Simulation summary

AlB2-type scandium diboride [P6/mmm] by DFT-LDA => unit cell volume 28.70 Å³, number of formula units Z 1
lithium molybdenum fluoride LiMoF4 [Cmmm] by r2SCAN meta-GGA => cell volume V (Z = 2) 142.6 Å³